Calculated properties

(110) orthorhombic tungstia surface (space group Pbcn), outermost layer WO$_{0.5}$ (out of WO), subsurface 0.5 O (out of WO) and 2 O, from the bulk band edges | HSE06 | CBM depth below vacuum: 6.47 eV [measured: WO3 (P21/c): surface electron affinity 6.4 eV]
tetragonal HoNiSb$_2$ (space group P4/nmm) | r2SCAN | unscreened free-electron (Drude) plasma energy: 4.36 eV | lowest of the three principal unscreened plasma energies: 2.65 eV | position of the lowest plasmon resonance: 16.35 eV | Q$_{LSP}$ (−ε′/ε″) at 633 nm: 0.28 | solar absorptance of an opaque sample: 39 % | luminous transmittance T$_{lum}$ for a 10 nm thin film: 37 %
tetragonal BaCu$_8$As$_4$ (space group I4/m) | PBEsol | Eliashberg coupling constant λ: 0.33 | relative contribution of the three lowest phonon branches to λ: 16 % | SC transition temperature (Tc): 0.00 K | T$_c$^aniso: 0.00 K | electronic specific heat coefficient γ including electron-phonon enhancement: 13 mJ/(K² mol of formula units) | spin-summed density of states at the Fermi energy: 0.33 per eV per atom
trigonal CsCaErBr$_6$ (space group P312) | r²SCAN+rVV10 | density-of-states mass of conduction electrons: 6.6 m₀ | conduction-band effective DOS at room temperature: 4.3e+20 cm^-3 | energy separation to the next conduction band: 0.00 eV | effective mass of a hole (m*$_h$): 5.4 m₀ | hole density-of-states effective mass: 11 m₀ | effective density of states in the valence band at room temperature: 9.7e+20 cm^-3
MgGeN2 (space group I-42d), Ge vacancy | HSE06 | charge-state transition level (3+/4+) referenced to the VBM: 0.44 eV | charge-state transition level (3+/4+) under the CBM: 3.52 eV | charge-state transition level (2+/3+) referenced to the VBM: 0.76 eV | charge-state transition level (2+/3+) under the CBM: 3.20 eV | charge-state transition level (1+/2+) referenced to the VBM: 1.35 eV | charge-state transition level (1+/2+) under the CBM: 2.61 eV
orthorhombic Rb$_3$AsSe$_4$ (space group Pnma) | r2SCAN | net spin moment: 0.00 μB/atom
TlNpO2(CO3) (space group P63/mmc) | r²SCAN+U | ⟨V$_{Bader}$⟩(Tl): 28.0 Å3 | ⟨V$_{Bader}$⟩(Np): 15.7 Å3 | ⟨V$_{Bader}$⟩(C): 3.3 Å3 | ⟨V$_{Bader}$⟩(O): 15.0 Å3
orthorhombic Ti$_3$B$_2$C (space group Cmcm) | r²SCAN+D4 | cell volume per atom: 10.0 Å^3/atom